Within r2SCAN meta-GGA, cubic BiPdF6 in Fm-3m, no. 225 is found to have a PDOS(EF) of bismuth 6s orbitals per eV per atom of Bi of 0.033, a PDOS(EF) of bismuth 6p orbitals per eV per atom of Bi of 0.046, a PDOS(EF) of palladium 4d orbitals per eV per atom of Pd of 0.89 and a PDOS(EF) of fluorine 2p orbitals per eV per atom of F of 0.10.

Within r2SCAN meta-GGA, orthorhombic La3Pd2Ge3 in Cmcm, no. 63 is found to have a PDOS(EF) of lanthanum 5d orbitals per eV per atom of La of 0.37, a PDOS(EF) of lanthanum 4f orbitals per eV per atom of La of 0.069, a PDOS(EF) of palladium 4d orbitals per eV per atom of Pd of 0.21, a PDOS(EF) of germanium 4s orbitals per eV per atom of Ge of 0.009 and a PDOS(EF) of germanium 4p orbitals per eV per atom of Ge of 0.48.

orthorhombic SrIrAl3 in Imma, no. 74 was studied in r2SCAN meta-GGA, where its PDOS(EF) of strontium 4d orbitals per eV per atom of Sr equals 0.16, its PDOS(EF) of iridium 5d orbitals per eV per atom of Ir equals 0.32 and its PDOS(EF) of aluminum 3p orbitals per eV per atom of Al equals 0.23.

Within r2SCAN meta-GGA, hexagonal La3CoAl3Sn2 in P-62m, no. 189 is found to have a PDOS(EF) of lanthanum 5d orbitals per eV per atom of La of 0.57, a PDOS(EF) of lanthanum 4f orbitals per eV per atom of La of 0.048, a PDOS(EF) of cobalt 3d orbitals per eV per atom of Co of 0.65, a PDOS(EF) of aluminum 3p orbitals per eV per atom of Al of 0.18, a PDOS(EF) of tin 5s orbitals per eV per atom of Sn of 0.012 and a PDOS(EF) of tin 5p orbitals per eV per atom of Sn of 0.18.

Within r²SCAN+rVV10, orthorhombic In5Te3 in Cmcm, no. 63 is found to have a PDOS(EF) of indium 5s orbitals per eV per atom of In of 0.19, a PDOS(EF) of indium 5p orbitals per eV per atom of In of 0.094, a PDOS(EF) of tellurium 5s orbitals per eV per atom of Te of 0.018 and a PDOS(EF) of tellurium 5p orbitals per eV per atom of Te of 0.34.

Within r2SCAN meta-GGA, TlFe3Te3 in P21/m is found to have a PDOS(EF) of thallium 6s orbitals per eV per atom of Tl of 0.056, a PDOS(EF) of thallium 6p orbitals per eV per atom of Tl of 0.16, a PDOS(EF) of iron 3d orbitals per eV per atom of Fe of 0.58, a PDOS(EF) of tellurium 5s orbitals per eV per atom of Te of 0.010 and a PDOS(EF) of tellurium 5p orbitals per eV per atom of Te of 0.85.

Within r2SCAN meta-GGA, orthorhombic Nb7B6C3 in Cmmm, no. 65 is found to have a PDOS(EF) of niobium 4d orbitals per eV per atom of Nb of 0.32, a PDOS(EF) of boron 2p orbitals per eV per atom of B of 0.040 and a PDOS(EF) of carbon 2p orbitals per eV per atom of C of 0.087.

Within r2SCAN meta-GGA, orthorhombic Ba2Si3 in Cmcm, no. 63 is found to have a PDOS(EF) of barium 5d orbitals per eV per atom of Ba of 0.46 and a PDOS(EF) of silicon 3p orbitals per eV per atom of Si of 0.21.

cubic KIrO3 in Pn-3, no. 201 was studied in r2SCAN meta-GGA, where its PDOS(EF) of iridium 5d orbitals per eV per atom of Ir equals 0.74 and its PDOS(EF) of oxygen 2p orbitals per eV per atom of O equals 0.23.

hexagonal SrTl2 in P6_3/mmc, no. 194 was studied in r2SCAN meta-GGA, where its PDOS(EF) of strontium 4d orbitals per eV per atom of Sr equals 0.14, its PDOS(EF) of thallium 6s orbitals per eV per atom of Tl equals 0.049 and its PDOS(EF) of thallium 6p orbitals per eV per atom of Tl equals 0.13.

Within r2SCAN meta-GGA, orthorhombic Ba3Mg4Ag4 in Immm, no. 71 is found to have a PDOS(EF) of barium 5d orbitals per eV per atom of Ba of 0.92 and a PDOS(EF) of silver 4d orbitals per eV per atom of Ag of 0.024.

Within r2SCAN meta-GGA, monoclinic Ni8PtAs2 in Cm, no. 8 is found to have a PDOS(EF) of nickel 3d orbitals per eV per atom of Ni of 0.86, a PDOS(EF) of platinum 5d orbitals per eV per atom of Pt of 1.05, a PDOS(EF) of arsenic 4s orbitals per eV per atom of As of 0.076 and a PDOS(EF) of arsenic 4p orbitals per eV per atom of As of 0.25.

Within r2SCAN meta-GGA, tetragonal ordered YCu2Ge1.5Si0.5 in P-4m2, no. 115 is found to have a PDOS(EF) of yttrium 4d orbitals per eV per atom of Y of 0.49, a PDOS(EF) of copper 3d orbitals per eV per atom of Cu of 0.13, a PDOS(EF) of germanium 4s orbitals per eV per atom of Ge of 0.040, a PDOS(EF) of germanium 4p orbitals per eV per atom of Ge of 0.37 and a PDOS(EF) of silicon 3p orbitals per eV per atom of Si of 0.29.

tetragonal Pd7AuGa2 in I4/mmm, no. 139 was studied in r2SCAN meta-GGA, where its PDOS(EF) of palladium 4d orbitals per eV per atom of Pd equals 0.32, its PDOS(EF) of gold 5d orbitals per eV per atom of Au equals 0.19, its PDOS(EF) of gallium 4s orbitals per eV per atom of Ga equals 0.078 and its PDOS(EF) of gallium 4p orbitals per eV per atom of Ga equals 0.25.

tetragonal LaScPt2Ga in I-4m2, no. 119 was studied in r2SCAN meta-GGA, where its PDOS(EF) of lanthanum 5d orbitals per eV per atom of La equals 0.94, its PDOS(EF) of lanthanum 4f orbitals per eV per atom of La equals 0.13, its PDOS(EF) of scandium 3d orbitals per eV per atom of Sc equals 1.04, its PDOS(EF) of platinum 5d orbitals per eV per atom of Pt equals 0.27, its PDOS(EF) of gallium 4s orbitals per eV per atom of Ga equals 0.062 and its PDOS(EF) of gallium 4p orbitals per eV per atom of Ga equals 0.80.

Within r2SCAN meta-GGA, Y5RuIn4 in P4/mmm is found to have a PDOS(EF) of yttrium 4d orbitals per eV per atom of Y of 0.48, a PDOS(EF) of ruthenium 4d orbitals per eV per atom of Ru of 0.56, a PDOS(EF) of indium 5s orbitals per eV per atom of In of 0.040 and a PDOS(EF) of indium 5p orbitals per eV per atom of In of 0.28.

Within r2SCAN meta-GGA, hexagonal TiPdSn in P6_3/mmc, no. 194 is found to have a PDOS(EF) of titanium 3d orbitals per eV per atom of Ti of 1.19, a PDOS(EF) of palladium 4d orbitals per eV per atom of Pd of 0.20, a PDOS(EF) of tin 5s orbitals per eV per atom of Sn of 0.008 and a PDOS(EF) of tin 5p orbitals per eV per atom of Sn of 0.20.

tetragonal YSc4 in I4/mmm, no. 139 was studied in r2SCAN meta-GGA, where its PDOS(EF) of yttrium 4d orbitals per eV per atom of Y equals 1.21 and its PDOS(EF) of scandium 3d orbitals per eV per atom of Sc equals 0.81.

Within r2SCAN meta-GGA, Sr2PtInO6 in P21/c is found to have a PDOS(EF) of strontium 4d orbitals per eV per atom of Sr of 0.070, a PDOS(EF) of platinum 5d orbitals per eV per atom of Pt of 1.78, a PDOS(EF) of indium 5s orbitals per eV per atom of In of 0.025, a PDOS(EF) of indium 5p orbitals per eV per atom of In of 0.027 and a PDOS(EF) of oxygen 2p orbitals per eV per atom of O of 0.49.

tetragonal LaRhBi2 in P4/nmm, no. 129 was studied in r²SCAN+rVV10, where its PDOS(EF) of lanthanum 5d orbitals per eV per atom of La equals 0.54, its PDOS(EF) of lanthanum 4f orbitals per eV per atom of La equals 0.091, its PDOS(EF) of rhodium 4d orbitals per eV per atom of Rh equals 0.77, its PDOS(EF) of bismuth 6s orbitals per eV per atom of Bi equals 0.023 and its PDOS(EF) of bismuth 6p orbitals per eV per atom of Bi equals 0.37.

Within r2SCAN meta-GGA, hexagonal Fe7P4 in P-6m2, no. 187 is found to have a PDOS(EF) of iron 3d orbitals per eV per atom of Fe of 0.52 and a PDOS(EF) of phosphorus 3p orbitals per eV per atom of P of 0.073.

Within r2SCAN meta-GGA, orthorhombic EuGa2 in Imma, no. 74 is found to have a PDOS(EF) of europium 5d orbitals per eV per atom of Eu of 0.58, a PDOS(EF) of europium 4f orbitals per eV per atom of Eu of 0.38, a PDOS(EF) of gallium 4s orbitals per eV per atom of Ga of 0.031 and a PDOS(EF) of gallium 4p orbitals per eV per atom of Ga of 0.20.

Within r²SCAN+rVV10, rhombohedral Tl3UPu3Te8 in R-3m, no. 166 is found to have a PDOS(EF) of thallium 6s orbitals per eV per atom of Tl of 0.001, a PDOS(EF) of thallium 6p orbitals per eV per atom of Tl of 0.010, a PDOS(EF) of uranium 6d orbitals per eV per atom of U of 0.052, a PDOS(EF) of uranium 5f orbitals per eV per atom of U of 1.74, a PDOS(EF) of plutonium 6d orbitals per eV per atom of Pu of 0.090 and a PDOS(EF) of plutonium 5f orbitals per eV per atom of Pu of 0.11.

Within r2SCAN meta-GGA, K3BaAc2O6 in C2/m is found to have a PDOS(EF) of barium 5d orbitals per eV per atom of Ba of 0.079, a PDOS(EF) of actinium 6d orbitals per eV per atom of Ac of 0.056, a PDOS(EF) of actinium 5f orbitals per eV per atom of Ac of 0.12 and a PDOS(EF) of oxygen 2p orbitals per eV per atom of O of 0.96.